hexagonal Hf2Mn3Ge (No. 194); r2SCAN; density: 10.23 g/cm³; energy above competing phases: 50 meV/atom; cohesive energy: 4.74 eV/atom; states at Fermi level: 0.47 per eV per atom
non-crystalline arsenic-antimony-tellurium-selenium (27 at.% As, 12 at.% Sb, 9.8 at.% Te and 51.2 at.% Se); a learned potential; density: 4.692 g/cm³; number density: 32.201 atoms/nm³
monoclinic SrLa2MnO6 (No. 14); r²SCAN+U; density: 6.26 g/cm³; energy above competing phases: 45 meV/atom
tetragonal MgPd5Ag2 (No. 139); r2SCAN; density: 10.28 g/cm³; mean distance to the nearest neighbour: 2.777 Å; lattice constant a: 3.949 Å; lattice constant c: 16.00 Å; mean distance from the Ag site to its 12 nearest neighbours: 2.830 Å
hexagonal Ag6ZnAl (No. 187); r2SCAN; density: 9.29 g/cm³; energy above competing phases: 31 meV/atom; cohesive energy: 2.81 eV/atom; states at Fermi level: 0.29 per eV per atom
Er8AuAl7O24 (P-1); r²SCAN0; density: 8.56 g/cm³; energy above competing phases: 81 meV/atom
cubic Ba2BiMgO6 (No. 225); r²SCAN+rVV10; density: 6.99 g/cm³; energy above competing phases: 68 meV/atom; cohesive energy: 4.85 eV/atom; states at Fermi level: 0.54 per eV per atom
BeGaB3O7 (P63mc); r2SCAN; density: 3.79 g/cm³; cohesive energy: 6.21 eV/atom
non-crystalline ZTO (Sn:Zn = 55:45); r²SCAN+rVV10 (remark: a learned potential made the glass); density: 6.336 g/cm³; Young's modulus: 117.114 GPa; mean coordination of the cations: 5.275; mean bond length: 2.048 Å; formation energy: -1.696 eV/atom
2H-CuAlO2 (No. 194); r²SCAN+U; density: 5.12 g/cm³; energy above competing phases: -43 meV/atom; vs observed: CuAlO2 (rhombohedral, R-3m): density 5.104 g/cm³ (X-ray)
BaSrGa6Al2 (Pmn21), 2 + 2 superlattice; r2SCAN; density: 5.244 g/cm³; mean distance to the nearest neighbour: 2.779 Å; lattice constant a: 4.543 Å; lattice constant b: 9.136 Å; lattice constant c: 10.64 Å; mean distance from Ba to its 16 nearest neighbours: 3.500 Å
tetragonal CaNiAgSi2 (No. 119); r2SCAN; density: 5.125 g/cm³; mean distance to the nearest neighbour: 2.555 Å; lattice constant a: 4.137 Å; lattice constant c: 9.949 Å; mean distance from the Ag site to its 4 nearest neighbours: 2.447 Å